portlandite (hydrated lime) was studied in r2SCAN+rVV10, where its magnetic moment equals 0.00 μB/formula unit.
monoclinic Ru2TiO7 [#14] was studied in r2SCAN+rVV10, where its magnetic moment equals 0.00 μB/formula unit.
Ba3V2O7 [I4/mmm] was studied in r2SCAN+U+rVV10, where its magnetic moment equals 0.00 μB/formula unit.
tetragonal Au4SiO8 [#115] was studied in r2SCANh, where its magnetic moment equals 0.00 μB/formula unit.
trigonal SnTe5 [#164] was studied in r2SCAN+rVV10, where its magnetic moment equals 0.00 μB/formula unit.
Within r2SCAN+rVV10, tetragonal Cu3AsTe4 [#121] is found to have a magnetic moment of 0.00 μB/formula unit.
Within r²SCAN, hexagonal NiPaP [#187] is found to have a magnetic moment of 0.00 μB/formula unit.
Within r2SCAN+rVV10, hexagonal SnAlBa [#187] is found to have a magnetic moment of 0.00 μB/formula unit.
Within r2SCAN+rVV10, monoclinic bismuth oxide iodate [#14] is found to have a magnetic moment of 0.00 μB/formula unit.
Within GGA-PBE, TiCl3 [C2/m] is found to have a magnetic moment of 1.0 μB/formula unit.
Within r2SCAN+rVV10, monoclinic BiAs3Te6 [#8] is found to have a magnetic moment of 0.00 μB/formula unit.
orthorhombic TaHfN2 [#57] was studied in r²SCAN, where its magnetic moment equals 0.00 μB/formula unit.
tetragonal CrHf4N5 [#87] was studied in r²SCAN (remark: another spin order may be lower), where its magnetic moment equals 3.01 μB/formula unit.
tetragonal CuHfSc [#107] was studied in GGA-PBE, where its magnetic moment equals 0.00 μB/formula unit.
hexagonal AgYbGe [#189] was studied in SCAN, where its magnetic moment equals 0.00 μB/formula unit.
tetragonal SrCsAs [#129] was studied in HSE, where its magnetic moment equals 0.00 μB/formula unit.